First-principles data

[HSEsol] Ca2V2O7 in P-1: unit cell volume = 282.0 Å³, number of formula units Z = 2, volume per atom = 12.82 Å³
[r²SCAN+rVV10] Rb₅KBi₂ in P-6m2, #187: cell volume V (8 atoms) = 392.6 Å³
[DFT-HSE06] AlBiO₄ in Cmmm, #65: unit cell volume (Z = 2) = 132.6 Å³, volume per atom = 11.05 Å³
[DFT (LDA)] alpha-tantalum hemicarbide: conventional cell volume = 39.89 Å³, number of atoms in the cell = 3, volume per atom = 13.30 Å³
[DFT-r2SCAN] thorium silicate in I4₁/amd, #141: unit cell volume (24 atoms) = 323.5 Å³
[DFT-PBEsol] Fr2ZnCdSb2 in Amm2: volume of the conventional unit cell = 461.4 Å³, number of formula units Z = 2
[DFT-PBEsol] FeNi9Zn2 in P4/mmm: cell volume V = 129.3 Å³, number of atoms in the cell = 12
[DFT-PBEsol] ThIrCd in P-62m: volume of the unit cell = 195.3 Å³, number of formula units Z = 3
[r²SCAN+rVV10] K₃Sb₂Te₃ in R3, #146: conventional cell volume (hexagonal axes, Z = 6) = 2009 Å³, volume per atom = 41.86 Å³
[DFT-PBEsol] Sc₈Fe₃Ru₄ in Pm-3m, #221: unit cell volume (15 atoms) = 245.4 Å³
[DFT-HSE06] Mg₇RuMo₁₆O₅₆ in P1, #1: volume of the conventional unit cell (Z = 1) = 1298 Å³, volume per atom = 16.22 Å³
[r²SCAN+D3(BJ)] Ga₂TeS in P6₃mc, #186: unit-cell volume = 207.2 Å³, number of atoms in the cell = 8, volume per atom = 25.90 Å³
[DFT-PBEsol] BaMg₂Sn₂ in P4/nmm, #129: unit cell volume = 571.9 Å³, number of atoms in the cell = 20
[DFT-r2SCAN] VCrMn₂ in Fm-3m, #225: volume of the conventional unit cell (16 atoms) = 221.4 Å³
[PET-OMAD-S (machine-learned potential)] HfZrCN in R3m, #160: unit-cell volume (hexagonal axes, Z = 3) = 144.4 Å³
[r²SCAN+rVV10] LiZnPSe4 in I-4: unit cell volume = 340.1 Å³, number of formula units Z = 2
[r²SCAN+SOC] Ta₄Pt₅Pd in P4/mmm, #123: cell volume V = 159.2 Å³, number of atoms in the cell = 10
[OFR2] Pd₄AgAl₅ in P4/mmm, #123: unit cell volume (10 atoms) = 144.1 Å³, volume per atom = 14.41 Å³
[OFR2] L10 AuCu in P4/mmm, #123: cell volume V (Z = 1) = 28.53 Å³
[DFT-r2SCAN] In₃Se₂S₂ in C2/m, #12: unit-cell volume (Z = 2) = 336.0 Å³
[DFT-r2SCAN] Li₂OsSi₃ in P6₃/mmc, #194: unit cell volume = 171.0 Å³, number of atoms in the cell = 12
[DFT-r2SCAN] NaCaSbO4 in P2/c: unit-cell volume = 220.9 Å³, number of atoms in the cell = 14, volume per atom = 15.78 Å³
[DFT-HSE06] C15 NbCr2 in Fd-3m: unit-cell volume = 324.2 Å³, number of atoms in the cell = 24, volume per atom = 13.51 Å³
[DFT-r2SCAN] Fe₂Rh₃Pt₃ in Pmmm, #47: cell volume = 112.5 Å³, number of formula units Z = 1, volume per atom = 14.06 Å³